First-principles data

r2SCAN+rVV10 run on AuSn4 [P4/mcc] finished: magnetic moment per formula unit = 0.00 μB
MVS run on CeAg2In Heusler compound (remark: other calculations of this phase find no net moment) finished: magnetic moment per formula unit = 1.08 μB
PBEsol run on Ca2MnO4 (dicalcium manganate) [Pbam] (remark: other calculations of this phase find no net moment) finished: magnetic moment per formula unit = 3.00 μB
r2SCAN run on ThSb2 [P4/nmm] finished: magnetic moment per formula unit = 0.00 μB
r2SCAN+rVV10 run on CuMg2AlTe4 [I-42m] finished: magnetic moment per formula unit = 0.00 μB
vdW-DF2 run on InCr4NiSe8 [F-43m] (remark: doubtful: the cell isn't fully relaxed; other calculations of this phase find no net moment) finished: magnetic moment per formula unit = 12.97 μB
r2SCAN run on Li3SrPd [P21/m] finished: magnetic moment per formula unit = 0.00 μB
vdW-DF-cx run on Mn2Ni4TlGa [R-3m] (remark: another spin order may be lower) finished: magnetic moment per formula unit = 8.03 μB